Within r2SCAN+rVV10, triclinic SnIn$_2$Cd$_2$Hg$_2$Cu$_2$S$_9$ in P1, no. 1 is found to have a net moment of 0.0 μB per atom.
Ag4BrCl2F in Pmn21 was studied in r2SCAN+rVV10, where its electrons per atom (filled shells, Ag 4d) equals 9.9, its band centre from the valence band top (filled shells, Ag 4d) equals -2.55 eV, its electrons per atom (filled shells, Br 4p) equals 5.5, its band centre from the valence band top (filled shells, Br 4p) equals -3.23 eV, its electrons per atom (filled shells, Cl 3p) equals 5.5 and its band centre from the valence band top (filled shells, Cl 3p) equals -3.70 eV.
Within r2SCAN+rVV10, tetragonal SnBeP$_2$ in I-42d, no. 122 is found to have a lattice thermal conductivity along a at 300 K by the Boltzmann equation in r2SCAN of 36.40 W/(m K), a lattice thermal conductivity along b at 300 K by the Boltzmann equation in r2SCAN of 36.40 W/(m K), a lattice thermal conductivity along c at 300 K by the Boltzmann equation in r2SCAN of 32.51 W/(m K), a free path beyond which half of the heat is carried at 300 K by the Boltzmann equation in r2SCAN of 414.0 nm, a mean lattice thermal conductivity with one isotope of each element at 300 K by the Boltzmann equation in r2SCAN of 41.40 W/(m K) and a share of the heat-carrying phonons' scattering that is by four-phonon collisions at 300 K by the Boltzmann equation in r2SCAN of 6.8 %.
Within HSE06, the (010) surface of Ba3Mo2O2(PO4)4 in P-1 (ending in O over O and Ba2O2, from the bulk band edges) is found to have a surface electron affinity of 2.8 eV.
Within r2SCAN, SrIr2Si2 in Fddd is found to have an electrons per atom (filled shells, Ir 5d) of 8.2, a band centre from the Fermi level (filled shells, Ir 5d) of -3.88 eV, an electrons per atom (filled shells, Si 3p) of 2.9 and a band centre from the Fermi level (filled shells, Si 3p) of -4.34 eV.
trigonal MgCa$_2$Se$_3$ in P-3m1, no. 164 was studied in PBEsol, where its lowest optical phonon at the zone centre (negative if imaginary) equals 91.60 cm⁻¹, its mean electronic relative permittivity equals 6.131, its mean linear thermal expansion coefficient at 300 K equals 15.39 10⁻⁶/K, its thermal expansion coefficient across the c axis at 300 K equals 15.58 10⁻⁶/K, its thermal expansion coefficient along the c axis at 300 K equals 15.01 10⁻⁶/K and its mean Grüneisen parameter at 300 K equals 1.547.
hexagonal LuLaO$_3$ in P6$_3$/mmc, no. 194 was studied in SevenNet-0+D3(BJ) (machine-learned potential), where its energy of formation equals -3.7 eV per atom.
rhombohedral Pt$_5$CaSb in R-3, no. 148 was studied in r2SCAN, where its colour CIELAB (L*) equals 81, its colour CIELAB (a*) equals 1, its colour CIELAB (b*) equals 0.00 and its colour CIELAB (C*) equals 1.